Simulation summary

WC run on B6PBi3Sb2 (space group P3m1) finished: theoretical band gap = 0.00 eV
r²SCAN+rVV10 run on Sn2Sr5As6 (space group No. 55) finished: C44 = 25.5 GPa, C55 = 19.8 GPa, C66 = 36.0 GPa
r²SCAN+rVV10 with HSE06 band edges run on monolayer GeS on Ta2Se (remark: this method failed a lab check: a barrier's change between two contacts, against spectra) finished: E_c − E_F at the interface = 0.804 eV, E_F − E_v at the interface = 1.595 eV
r2SCAN run on LiSbSe2(100) slab (space group No. 227) finished: surface IP = 4.74 eV
r2SCAN run on WTa3As4 (space group No. 2) finished: N(E) within ~0.4 eV of E_F = 0.378 states/eV per atom, total energy with respect to the Cc-ordered phase = 3.516 meV atom⁻¹
r2SCAN run on PdMg8 (space group No. 139) finished: C11 = 53.4 GPa, C12 = 39.1 GPa, C13 = 43.0 GPa, C33 = 59.5 GPa, C44 = 52.7 GPa, C66 = 46.8 GPa
r2SCAN run on PtPdCa (space group No. 74) finished: modulus of rigidity = 51.7 GPa, Young's modulus E = 136 GPa, ν = 0.32, mass density = 10.1 g/cm3, bulk modulus −V(∂P/∂V) = 126 GPa, universal anisotropy index A^U = 0.31
r²SCAN+U run on Co3LaO6 (space group No. 12), at 300 K finished: median v_g of heat-carrying phonons along the direction of lowest κ = 3.0 km s⁻¹, median phonon lifetime (heat-carrying modes, minimum-κ direction) = 22 ps
r2SCAN run on Al5As3S3 (space group No. 25), at 300 K finished: intragranular κ_lat along the a axis (grain size 100 nm) = 15 W/(m K), lattice contribution to the thermal conductivity along b within one grain of size 100 nm = 4.8 W/(m K), intragrain lattice thermal conductivity along c for a grain size of 100 nm = 6.9 W/(m K)
r2SCAN run on Pt4Ni2Co3 (space group No. 12) finished: total DOS at the Fermi energy calculated with SOC = 0.72 per eV per atom, atomisation energy per atom including spin-orbit effects = 4.95 eV atom⁻¹
r2SCAN run on InPt5Mg4 (space group No. 123) finished: spectral reflectance R(λ) at 450 nm = 56 %, spectral reflectance R(λ) at 550 nm = 56 %, spectral reflectance R(λ) at 633 nm = 62 %, spectral reflectance R(λ) at 650 nm = 63 %
r2SCAN run on TaAg3S4 (space group No. 215) finished: magnetic moment = 0.00 μB/atom
r²SCAN+SOC run on Zn2IrAg (space group No. 119) finished: atomic volume = 14.6 Å³ per atom
LDA (VWN) run on RuEuAs (space group No. 129) finished: theoretical band gap = 0.00 eV
PBEsol run on LuRbO2 (space group No. 194) finished: lowest optical phonon frequency at Γ (imaginary shown as negative) = 40.11 cm^-1, average electronic part of the relative permittivity = 3.910, polarization-averaged long-wavelength refractive index = 1.977, refractive index difference n_e − n_o = -0.102
r2SCAN run on Tc3Na2O7 (space group No. 2) finished: E_hull = 17 meV atom⁻¹, E_coh per atom = 5.13 eV atom⁻¹, mass density = 5.08 g/cm3
HSE06 run on CsSi3BP4 (space group C2/m) finished: theoretical E_g (direct) = 2.07 eV, theoretical E_gap with SO coupling = 2.05 eV
r2SCAN run on layered perovskite VSr2O4 finished: unit-cell edge length a = 3.795 angstrom, length of lattice vector c = 12.70 angstrom, mass density = 5.270 g/cm3, average distance from each atom to its closest neighbor = 2.096 angstrom; vs measured: a = 3.834, c = 12.587 Å (K2NiF4 type, 200 K, neutron powder diffraction)
r2SCAN run on Mg3Au (space group P-3c1) finished: percentage change in lattice constant a for a volume change of 1% = 0.33, relative change in cell parameter c (%) for a relative volume change of 1% = 0.34
HSE06 run on InScMnS4 (space group No. 74) finished: theoretical band gap = 0.87 eV
r²SCAN+rVV10 run on CaSb2S4 (space group No. 5) finished: Sb 5s orbital occupancy per atom = 1.8, occupied Sb 5s band center relative to the valence band maximum = -8.33 eV, Sb 5p orbital occupancy per atom = 2.4, S 3p orbital occupancy per atom = 4.8, occupied S 3p band center relative to the valence band maximum = -2.51 eV
r2SCAN run on Cu3SrSe3 (space group No. 176) finished: atomic volume = 22.9 Å³ per atom
r2SCAN run on NbTiP (space group No. 62) finished: absolute value of the nuclear quadrupole coupling constant of niobium = 15.3 MHz, highest ν_NQR(Nb) = 2.53 MHz, EFG V_zz (P) = 2.78 ×10²¹ V/m², asymmetry parameter η of the P EFG tensor = 0.25
r2SCAN run on PdSr6Ba2 (space group No. 225) finished: Ba 5d partial density of states at the Fermi level per eV per Ba atom = 0.92, Sr 4d partial density of states at the Fermi level per eV per Sr atom = 0.53, Pd 4d partial density of states at the Fermi level per eV per Pd atom = 0.019